Simulation summary

## SbGa2P3 (space group I-4m2)
DFT (PBEsol) results
cell volume: 275.7 Å³
number of formula units Z: 2

## CoRh (space group P-3m1)
DFT (r2SCAN) results
cell volume: 50.18 Å³
number of atoms in the cell: 4

## Au3Hf (space group R-3m)
DFT (r2SCAN) results
cell volume (hexagonal axes): 221.9 Å³
number of formula units Z: 3

## AgCeGe (space group P6_3mc)
DFT (r2SCAN) results
cell volume (Z = 2): 138.9 Å³

## C4PtSi4Sn (space group R3m)
rev-vdW-DF2 results
cell volume (hexagonal axes): 371.4 Å³
number of atoms in the cell: 30
volume per atom: 12.38 Å³

## Pt4S7Se3Ta (space group P3m1)
r2SCAN+D3(BJ) results
cell volume: 296.7 Å³
number of formula units Z: 1
volume per atom: 19.78 Å³

## Mg2InSbTe2 (space group Cmc21)
hybrid DFT (HSE06) results
cell volume (Z = 4): 825.1 Å³

## PtSiTi (space group P-62m)
DFT (PBEsol) results
cell volume: 131.4 Å³
number of atoms in the cell: 9